[r2SCAN+rVV10] Ag2SnSbSe4 [I4/mmm]: mean Ag Bader volume = 19.2 Å³, mean Sn Bader volume = 20.5 Å³, mean Sb Bader volume = 21.9 Å³, mean Se Bader volume = 26.0 Å³
[r2SCAN meta-GGA] Sc2Ga8Al [P4/mmm]: mean Sc Bader volume = 11.3 Å³, mean Ga Bader volume = 19.9 Å³, mean Al Bader volume = 11.2 Å³
[r2SCAN meta-GGA] Nb6RhSn [Pm-3]: mean Nb Bader volume = 16.5 Å³, mean Rh Bader volume = 21.3 Å³, mean Sn Bader volume = 22.0 Å³
[r2SCAN+U] MnV4O12 [C2]: mean Mn Bader volume = 6.6 Å³, mean V Bader volume = 7.4 Å³, mean O Bader volume = 15.9 Å³
[r2SCAN meta-GGA] YCoAl2 [Cmcm]: mean Y Bader volume = 16.0 Å³, mean Co Bader volume = 27.7 Å³, mean Al Bader volume = 13.4 Å³
[r2SCAN+rVV10] La2Sc2Sb2P [I4/mmm]: mean La Bader volume = 27.1 Å³, mean Sc Bader volume = 12.0 Å³, mean Sb Bader volume = 44.9 Å³, mean P Bader volume = 25.0 Å³
[r2SCAN+U+rVV10] Pb2CrCl6 [P21/c]: mean Pb Bader volume = 23.7 Å³, mean Cr Bader volume = 12.4 Å³, mean Cl Bader volume = 26.6 Å³
[r2SCAN meta-GGA] MgNiGe [I4/mmm]: mean Mg Bader volume = 6.1 Å³, mean Ni Bader volume = 14.8 Å³, mean Ge Bader volume = 25.7 Å³
[r2SCAN+U] CoMn(PO4)2 [P1]: mean Co Bader volume = 9.6 Å³, mean Mn Bader volume = 6.9 Å³, mean P Bader volume = 2.8 Å³, mean O Bader volume = 14.6 Å³
[r2SCAN meta-GGA] Cu3AsSe4 [P-43m]: mean Cu Bader volume = 14.8 Å³, mean As Bader volume = 20.4 Å³, mean Se Bader volume = 26.7 Å³
[r2SCAN meta-GGA] CuAg2Au [I4/mmm]: mean Cu Bader volume = 11.6 Å³, mean Ag Bader volume = 16.2 Å³, mean Au Bader volume = 19.5 Å³
[r2SCAN meta-GGA] PrCo4B [P6/mmm]: mean Pr Bader volume = 17.8 Å³, mean Co Bader volume = 12.8 Å³, mean B Bader volume = 8.5 Å³
[r2SCAN meta-GGA] AgGa5Bi [P4/mmm]: mean Ag Bader volume = 18.6 Å³, mean Ga Bader volume = 18.9 Å³, mean Bi Bader volume = 32.3 Å³
[r2SCAN+rVV10] Cs2TaBr4F2 [C2/m]: mean Cs Bader volume = 37.2 Å³, mean Ta Bader volume = 12.6 Å³, mean Br Bader volume = 38.8 Å³, mean F Bader volume = 17.7 Å³
[r2SCAN+rVV10] Cs3Ge2I4Cl3 [Imm2]: mean Cs Bader volume = 39.6 Å³, mean Ge Bader volume = 17.5 Å³, mean I Bader volume = 50.5 Å³, mean Cl Bader volume = 32.4 Å³
[r2SCAN+U] Ag6CuF8 [C2/m]: mean Ag Bader volume = 17.9 Å³, mean Cu Bader volume = 8.8 Å³, mean F Bader volume = 12.1 Å³
[r2SCAN meta-GGA] La3Ag5Zn6 [Immm]: mean La Bader volume = 23.0 Å³, mean Ag Bader volume = 23.0 Å³, mean Zn Bader volume = 17.2 Å³
[r2SCAN+rVV10] LiTlScCl5 [C2/c]: mean Li Bader volume = 3.7 Å³, mean Tl Bader volume = 31.6 Å³, mean Sc Bader volume = 9.6 Å³, mean Cl Bader volume = 32.6 Å³
[r2SCAN+rVV10] C22H26CuF6N6O2Si [P-1]: mean F Bader volume = 14.5 Å³
[r2SCAN meta-GGA] Ba2CoNi4Ge4 [C2/m]: mean Ba Bader volume = 27.7 Å³, mean Co Bader volume = 11.7 Å³, mean Ni Bader volume = 14.9 Å³, mean Ge Bader volume = 21.4 Å³
[r2SCAN meta-GGA] Mn3FeAs4 [P2/m]: mean Mn Bader volume = 11.4 Å³, mean Fe Bader volume = 11.6 Å³, mean As Bader volume = 22.0 Å³
[r2SCAN meta-GGA] MgAg5Ga [P4/mmm]: mean Mg Bader volume = 6.4 Å³, mean Ag Bader volume = 21.2 Å³, mean Ga Bader volume = 14.6 Å³
[r2SCAN+rVV10] Y4IrTe2Se [P2/m]: mean Y Bader volume = 16.2 Å³, mean Ir Bader volume = 36.2 Å³, mean Te Bader volume = 40.6 Å³, mean Se Bader volume = 32.6 Å³
[r2SCAN+rVV10] KTlSnSe2 [C2/m]: mean K Bader volume = 22.0 Å³, mean Tl Bader volume = 35.9 Å³, mean Sn Bader volume = 31.4 Å³, mean Se Bader volume = 37.0 Å³
[r2SCAN meta-GGA] CaLuNi2Al4 [Amm2]: mean Ca Bader volume = 13.2 Å³, mean Lu Bader volume = 16.2 Å³, mean Ni Bader volume = 27.1 Å³, mean Al Bader volume = 14.1 Å³
[r2SCAN+U] Sc2V2O7 [Fd-3m]: mean Sc Bader volume = 8.6 Å³, mean V Bader volume = 6.8 Å³, mean O Bader volume = 11.9 Å³
[r2SCAN meta-GGA] CaMgOS [Pca21]: mean Ca Bader volume = 13.1 Å³, mean Mg Bader volume = 5.4 Å³, mean O Bader volume = 19.8 Å³, mean S Bader volume = 33.8 Å³
[r2SCAN+rVV10] Sr6AgN [C2/m]: mean Sr Bader volume = 38.4 Å³, mean Ag Bader volume = 61.0 Å³, mean N Bader volume = 23.3 Å³
[r2SCAN+rVV10] BaGa2GeS6 [C2/c]: mean Ba Bader volume = 28.0 Å³, mean Ga Bader volume = 12.8 Å³, mean Ge Bader volume = 13.4 Å³, mean S Bader volume = 31.3 Å³
[r2SCAN meta-GGA] Ni4ZnSn [C2/m]: mean Ni Bader volume = 11.9 Å³, mean Zn Bader volume = 11.2 Å³, mean Sn Bader volume = 15.4 Å³
[r2SCAN meta-GGA] Pd6Cu2Ag [P-6m2]: mean Pd Bader volume = 15.6 Å³, mean Cu Bader volume = 11.6 Å³, mean Ag Bader volume = 15.0 Å³
[r2SCAN meta-GGA] Y8CP3Se4 [R-3m]: mean Y Bader volume = 15.3 Å³, mean C Bader volume = 23.3 Å³, mean P Bader volume = 30.0 Å³, mean Se Bader volume = 31.8 Å³